In experiments on GeHfTe (P4/nmm), the density is 9.88 g/cm³ (tetragonal, X-ray density). At the r²SCAN+rVV10 level, GeHfTe (space group P4/nmm, tetragonal) shows an energy above hull of 0.0 meV/atom, a cohesive energy of 5.20 eV/atom, a states at Fermi level of 0.19 per eV per atom, an unenhanced Sommerfeld coefficient of 1.35 mJ/(mol K²), a density of 9.17 g/cm³ and a formation energy with spin-orbit coupling of -0.778 eV/atom.
At the r2SCAN level, InLa2Sn2 (space group P4/mbm, tetragonal) shows an energy above hull of 51 meV/atom, a cohesive energy of 4.15 eV/atom, a states at Fermi level of 0.55 per eV per atom, an unenhanced Sommerfeld coefficient of 6.50 mJ/(mol K²), a density of 6.85 g/cm³ and a formation energy with spin-orbit coupling of -0.797 eV/atom.
At the r2SCAN level, CuMg3 (space group Pnma, orthorhombic) shows an energy above hull of 34 meV/atom, a cohesive energy of 2.29 eV/atom, a states at Fermi level of 0.34 per eV per atom, an unenhanced Sommerfeld coefficient of 3.16 mJ/(mol K²) and a density of 2.92 g/cm³.
At the r2SCAN level, AgCoLa5 (space group C2/c, monoclinic) shows an energy above hull of 82 meV/atom, a cohesive energy of 3.92 eV/atom, a states at Fermi level of 0.89 per eV per atom, an unenhanced Sommerfeld coefficient of 14.70 mJ/(mol K²) and a density of 6.71 g/cm³.